First-principles data

* Cr2MoTaC2 [Pm]: r²SCAN average distance from Cr to its 3 nearest neighbors 1.996 Å